Task: estimate the r2SCAN+rVV10 result for Rb$_{4}$Pu$_{3}$SnTe$_{8}$ (space group R$\bar{3}$m).
Answer: electrons per atom (filled shells, Rb 4p) 6.0, band centre from the Fermi level (filled shells, Rb 4p) -11.40 eV, electrons per atom (filled shells, Pu 6d) 2.2, electrons per atom (filled shells, Pu 5f) 5.3, band centre from the Fermi level (filled shells, Pu 5f) -1.12 eV and electrons per atom (filled shells, Sn 5s) 1.9

Task: estimate the r2SCAN+rVV10 result for Ca$_{3}$LaNi$_{2}$ (space group C2/m).
Answer: electrons per atom (filled shells, La 5d) 2.7, band centre from the Fermi level (filled shells, La 5d) -1.52 eV, electrons per atom (filled shells, La 4f) 0.2, band centre from the Fermi level (filled shells, La 4f) -1.51 eV, electrons per atom (filled shells, Ni 3d) 9.0 and band centre from the Fermi level (filled shells, Ni 3d) -1.78 eV

Task: estimate the DFT-r2SCAN result for AgTe2F11 (space group Ima2).
Answer: electrons per atom (filled shells, Ag 4d) 9.9, band centre from the valence band top (filled shells, Ag 4d) -1.07 eV, electrons per atom (filled shells, Te 5s) 1.1, band centre from the valence band top (filled shells, Te 5s) -10.01 eV, electrons per atom (filled shells, Te 5p) 1.2 and band centre from the valence band top (filled shells, Te 5p) -6.92 eV

Task: estimate the DFT-r2SCAN result for Ba$_{6}$IrAg$_{2}$ (space group P2$_{1}$/c).
Answer: electrons per atom (filled shells, Ba 5p) 6.0, band centre from the Fermi level (filled shells, Ba 5p) -14.36 eV, electrons per atom (filled shells, Ir 5d) 8.9, band centre from the Fermi level (filled shells, Ir 5d) -2.14 eV, electrons per atom (filled shells, Ag 4d) 9.9 and band centre from the Fermi level (filled shells, Ag 4d) -4.84 eV

Task: estimate the DFT-r2SCAN result for BaNiN$_{3}$ (space group C2/m).
Answer: electrons per atom (filled shells, Ba 5p) 6.0, band centre from the valence band top (filled shells, Ba 5p) -12.85 eV, electrons per atom (filled shells, Ni 3d) 8.4, band centre from the valence band top (filled shells, Ni 3d) -2.73 eV, electrons per atom (filled shells, N 2p) 3.5 and band centre from the valence band top (filled shells, N 2p) -5.33 eV

Task: estimate the DFT-r2SCAN result for Mg$_{2}$MnPt$_{3}$ (space group Cmmm).
Answer: electrons per atom (filled shells, Mn 3d) 5.5, band centre from the Fermi level (filled shells, Mn 3d) -3.28 eV, electrons per atom (filled shells, Pt 5d) 9.3 and band centre from the Fermi level (filled shells, Pt 5d) -3.42 eV

Q: What does r2SCAN+rVV10 give for MnFeTe$_{2}$ (space group P$\bar{4}$m2)?
A: The electrons per atom (filled shells, Te 5p) is 4.6 and the band centre from the valence band top (filled shells, Te 5p) is -2.72 eV.

Task: estimate the DFT-r2SCAN result for NaTlP2O7 (space group P-1).
Answer: electrons per atom (filled shells, O 2p) 5.0 and band centre from the valence band top (filled shells, O 2p) -2.72 eV

Q: What does DFT-r2SCAN give for SrTi4(AsO4)6 (space group R-3)?
A: The electrons per atom (filled shells, O 2p) is 4.9 and the band centre from the valence band top (filled shells, O 2p) is -2.12 eV.

Q: What does DFT-r2SCAN give for Na$_{4}$Be(NH$_{2}$)$_{6}$ (space group Fdd2)?
A: The electrons per atom (filled shells, N 2p) is 4.5, the band centre from the valence band top (filled shells, N 2p) is -3.02 eV, the electrons per atom (filled shells, H 1s) is 0.5 and the band centre from the valence band top (filled shells, H 1s) is -5.80 eV.

Task: estimate the DFT-r2SCAN result for KPtAtO$_{6}$ (space group P312).
Answer: electrons per atom (filled shells, K 3p) 6.0, band centre from the valence band top (filled shells, K 3p) -11.16 eV, electrons per atom (filled shells, Pt 5d) 7.4, band centre from the valence band top (filled shells, Pt 5d) -3.94 eV, electrons per atom (filled shells, At 6p) 1.7 and band centre from the valence band top (filled shells, At 6p) -5.87 eV

Q: What does DFT-r2SCAN give for Na$_{2}$Os$_{2}$O$_{7}$ (space group Imma)?
A: The electrons per atom (filled shells, Os 5d) is 5.1, the band centre from the Fermi level (filled shells, Os 5d) is -5.48 eV, the electrons per atom (filled shells, O 2p) is 4.8 and the band centre from the Fermi level (filled shells, O 2p) is -4.38 eV.

Task: estimate the DFT-r2SCAN result for Ba$_{2}$Ni$_{5}$Sn$_{4}$ (space group C2/m).
Answer: electrons per atom (filled shells, Sn 5p) 3.3 and band centre from the Fermi level (filled shells, Sn 5p) -2.63 eV

Q: What does DFT-r2SCAN give for La$_{8}$RuAg$_{2}$ (space group C2/m)?
A: The electrons per atom (filled shells, La 5d) is 2.3, the band centre from the Fermi level (filled shells, La 5d) is -1.22 eV, the electrons per atom (filled shells, La 4f) is 0.1, the band centre from the Fermi level (filled shells, La 4f) is -1.15 eV, the electrons per atom (filled shells, Ru 4d) is 7.3 and the band centre from the Fermi level (filled shells, Ru 4d) is -2.16 eV.

Q: What does DFT-r2SCAN give for V$_{3}$W$_{6}$Cr$_{2}$ (space group C2/m)?
A: The electrons per atom (filled shells, V 3d) is 3.9, the band centre from the Fermi level (filled shells, V 3d) is -1.63 eV, the electrons per atom (filled shells, W 5d) is 5.0, the band centre from the Fermi level (filled shells, W 5d) is -2.68 eV, the electrons per atom (filled shells, Cr 3d) is 5.1 and the band centre from the Fermi level (filled shells, Cr 3d) is -1.97 eV.

Task: estimate the DFT-r2SCAN result for LiTlPdO$_{4}$ (space group Imma).
Answer: electrons per atom (filled shells, O 2p) 4.9 and band centre from the valence band top (filled shells, O 2p) -2.86 eV

Task: estimate the DFT-r2SCAN result for PdInGa$_{4}$ (space group I4/mcm).
Answer: electrons per atom (filled shells, Pd 4d) 9.2, band centre from the Fermi level (filled shells, Pd 4d) -4.17 eV, electrons per atom (filled shells, In 5s) 1.0, band centre from the Fermi level (filled shells, In 5s) -6.07 eV, electrons per atom (filled shells, In 5p) 1.9 and band centre from the Fermi level (filled shells, In 5p) -4.33 eV

Q: What does r2SCAN+rVV10 give for C10H14N2O5 (space group P1)?
A: The electrons per atom (filled shells, N 2p) is 3.5 and the band centre from the valence band top (filled shells, N 2p) is -5.89 eV.

Task: estimate the DFT-r2SCAN result for Zn2Al5 (space group C2/c).
Answer: electrons per atom (filled shells, Zn 3d) 9.9, band centre from the Fermi level (filled shells, Zn 3d) -7.94 eV, electrons per atom (filled shells, Al 3p) 2.3 and band centre from the Fermi level (filled shells, Al 3p) -4.44 eV

Q: What does r2SCAN+U give for Cs2LiPuCl6 (space group Fm-3m)?
A: The electrons per atom (filled shells, Cs 5p) is 6.0, the band centre from the valence band top (filled shells, Cs 5p) is -7.53 eV, the electrons per atom (filled shells, Pu 6d) is 1.9, the electrons per atom (filled shells, Pu 5f) is 5.3, the band centre from the valence band top (filled shells, Pu 5f) is -0.53 eV and the electrons per atom (filled shells, Cl 3p) is 5.6.

Task: estimate the DFT-r2SCAN result for Sr$_{2}$NpPuN$_{4}$ (space group P2/m).
Answer: electrons per atom (filled shells, Pu 5f) 4.9, band centre from the Fermi level (filled shells, Pu 5f) -1.62 eV, electrons per atom (filled shells, N 2p) 4.1 and band centre from the Fermi level (filled shells, N 2p) -2.72 eV

Task: estimate the r2SCAN+rVV10 result for KBaPS4 (space group Pnma).
Answer: electrons per atom (filled shells, K 3p) 6.0, band centre from the valence band top (filled shells, K 3p) -13.31 eV, electrons per atom (filled shells, Ba 5p) 6.0, band centre from the valence band top (filled shells, Ba 5p) -11.90 eV, electrons per atom (filled shells, P 3p) 2.8 and electrons per atom (filled shells, S 3p) 4.9

Task: estimate the DFT-r2SCAN result for Y$_{2}$NiGa (space group P4/mmm).
Answer: electrons per atom (filled shells, Y 4d) 2.2, band centre from the Fermi level (filled shells, Y 4d) -2.07 eV, electrons per atom (filled shells, Ni 3d) 8.9, band centre from the Fermi level (filled shells, Ni 3d) -1.80 eV, electrons per atom (filled shells, Ga 4s) 1.2 and band centre from the Fermi level (filled shells, Ga 4s) -6.35 eV

Task: estimate the r2SCAN+rVV10 result for CuC$_{4}$N$_{10}$H$_{10}$Br$_{2}$ (space group P$\bar{1}$).
Answer: electrons per atom (filled shells, H 1s) 0.6, band centre from the valence band top (filled shells, H 1s) -6.40 eV, electrons per atom (filled shells, Br 4p) 5.6 and band centre from the valence band top (filled shells, Br 4p) -1.22 eV

Task: estimate the DFT-r2SCAN result for La$_{3}$Rh$_{4}$Bi$_{2}$Sb$_{2}$ (space group P$\bar{3}$m1).
Answer: electrons per atom (filled shells, Bi 6s) 1.7, band centre from the Fermi level (filled shells, Bi 6s) -11.28 eV, electrons per atom (filled shells, Bi 6p) 3.1, band centre from the Fermi level (filled shells, Bi 6p) -3.27 eV, electrons per atom (filled shells, Sb 5s) 1.5 and band centre from the Fermi level (filled shells, Sb 5s) -9.53 eV

Q: What does DFT-r2SCAN give for CsPdTc$_{2}$O$_{8}$ (space group C2/m)?
A: The electrons per atom (filled shells, O 2p) is 4.7 and the band centre from the valence band top (filled shells, O 2p) is -4.78 eV.

Task: estimate the DFT-r2SCAN result for BaPt2CuGa4 (space group R-3m).
Answer: electrons per atom (filled shells, Ga 4s) 1.2, band centre from the Fermi level (filled shells, Ga 4s) -6.65 eV, electrons per atom (filled shells, Ga 4p) 2.3 and band centre from the Fermi level (filled shells, Ga 4p) -3.79 eV

Task: estimate the DFT-r2SCAN result for FeAsSe (space group P2$_{1}$/c).
Answer: electrons per atom (filled shells, Se 4p) 4.2 and band centre from the valence band top (filled shells, Se 4p) -4.33 eV

Task: estimate the DFT-r2SCAN result for HfTiMoAl (space group F-43m).
Answer: electrons per atom (filled shells, Al 3p) 2.5 and band centre from the Fermi level (filled shells, Al 3p) -2.52 eV

Q: What does DFT-r2SCAN give for CsAc(TeO3)2 (space group C2/c)?
A: The electrons per atom (filled shells, Te 5s) is 1.2, the band centre from the valence band top (filled shells, Te 5s) is -7.92 eV, the electrons per atom (filled shells, Te 5p) is 2.0, the band centre from the valence band top (filled shells, Te 5p) is -3.75 eV, the electrons per atom (filled shells, O 2p) is 4.9 and the band centre from the valence band top (filled shells, O 2p) is -1.96 eV.

Q: What does r2SCAN+rVV10 give for CeHICl (space group P6$_{3}$mc)?
A: The electrons per atom (filled shells, Ce 5d) is 1.8, the electrons per atom (filled shells, Ce 4f) is 1.2, the band centre from the valence band top (filled shells, Ce 4f) is -0.26 eV, the electrons per atom (filled shells, H 1s) is 1.1, the band centre from the valence band top (filled shells, H 1s) is -3.30 eV and the electrons per atom (filled shells, I 5p) is 5.2.

Task: estimate the r2SCAN+rVV10 result for C$_{17}$H$_{20}$F$_{2}$N$_{4}$O$_{3}$S (space group P1).
Answer: electrons per atom (filled shells, N 2p) 3.5, band centre from the valence band top (filled shells, N 2p) -4.60 eV, electrons per atom (filled shells, S 3p) 1.4, band centre from the valence band top (filled shells, S 3p) -7.90 eV, electrons per atom (filled shells, F 2p) 5.2 and band centre from the valence band top (filled shells, F 2p) -6.68 eV